Calculations on BaSrBi2O5 (Pnma) with hybrid DFT (HSE06) (remark: doubtful: it includes the strain energy of another functional's geometry) yield a ΔE_mix vs. Pnma Sr2Bi2O5 and Pnma Ba2Bi2O5 of 0.416 meV/atom.
With DFT (r2SCAN), we obtain for Tm2InSi2 (P4/mbm) a formation enthalpy of -0.71 eV atom⁻¹.